DFT results

Hf2NZn (P6_3/mmc) was studied in DFT-r2SCAN, where its total magnetic moment equals 0.00 μB/formula unit.
Within DFT-r2SCAN, BK3P2 (C2/c) is found to have a magnetic moment of 0.00 μB/formula unit.